First-principles data

formula & symmetry & theory & result \\
\hline
rock-salt GeSe & No. 225 & r²SCAN & conventional cell volume (8 atoms) 177.4 Å³ \\
Ru2Ta3W3 & No. 71 & MACE-MPA-0 (machine-learned potential) & cell volume (16 atoms) 259.2 Å³; volume per atom 16.20 Å³ \\
Si5Ge3 & P1 & GFN1-xTB (tight binding) & unit cell volume 168.1 Å³; number of formula units Z 1; volume per atom 21.01 Å³ \\
BaSn5 & No. 71 & r²SCAN & unit cell volume (Z = 2) 371.8 Å³ \\
AgCa2Sn & No. 123 & PBEsol & cell volume V (4 atoms) 102.1 Å³ \\
CrLiNiO8P2 & No. 31 & r²SCAN+U & unit cell volume 259.0 Å³; number of formula units Z 2 \\
GeO2Pb & No. 129 & LDA & conventional cell volume (8 atoms) 127.2 Å³; volume per atom 15.91 Å³ \\
Mg3SbP & P4/nmm & r²SCAN+rVV10 & cell volume (10 atoms) 233.7 Å³ \\
Ir4Pd2InGa5 & I4/mmm & HSE06 & volume of the conventional unit cell 350.3 Å³; number of formula units Z 2 \\
AsNbP & No. 129 & LDA & volume of the unit cell 93.13 Å³; number of formula units Z 2 \\
Pt5Ru & No. 65 & SevenNet-0 (machine-learned potential) & unit cell volume (Z = 2) 186.2 Å³ \\
Cd5In6Al4S20 & I-4 & r²SCAN+rVV10 & unit cell volume 1679 Å³; number of formula units Z 2 \\
GeNNiSr & No. 129 & r²SCAN+rVV10 & conventional cell volume (8 atoms) 128.7 Å³ \\
AgS4ScSn & No. 74 & MACE-MPA-0+D3(BJ) (machine-learned potential) & conventional cell volume (Z = 4) 608.7 Å³; volume per atom 21.74 Å³ \\
AlBO3 & Pbcn & r²SCAN & unit cell volume 322.0 Å³; number of formula units Z 8 \\
GeIn2PbTe2 & No. 8 & optPBE-vdW & volume of the unit cell (12 atoms) 441.8 Å³ \\
Ir2O5Si & No. 2 & HSE06 & unit-cell volume (Z = 4) 347.2 Å³ \\
ordered K0.5Na0.5SnBi & No. 99 & HSE06 & volume of the unit cell (6 atoms) 225.6 Å³; volume per atom 37.60 Å³ \\
Au2InMgSn & No. 187 & PBEsol & unit cell volume 220.2 Å³; number of formula units Z 2 \\
Cs2Pb2STe2 & No. 12 & HSE06 & cell volume V 634.1 Å³; number of atoms in the cell 14 \\
Y5CSe4 & I4/m & r²SCAN & unit-cell volume 452.2 Å³; number of formula units Z 2 \\
AgIn2KSe4 & No. 82 & PBE & volume of the unit cell (16 atoms) 512.4 Å³; volume per atom 32.03 Å³ \\
Sc3Ru2IrAl3 & P-62m & r²SCAN & unit-cell volume (9 atoms) 152.4 Å³ \\
RuCu3Ga5 & I-4m2 & PBEsol & volume of the unit cell 276.5 Å³; number of formula units Z 2; volume per atom 15.36 Å³ \\